Formula  Space group  Theory  Remark  Lattice thermal conductivity anisotropy κ_max/κ_min at 300 K (HSE06)  HSE06 lattice thermal conductivity along the least conductive direction at 300 K [W/(m K)]  Average κ_L at 300 K (HSE06, BTE) [W/(m K)]
EuB2O4  Pbcn, no. 60  Boltzmann equation in the hybrid HSE06  without scattering by spins  4.6  1.99  4.37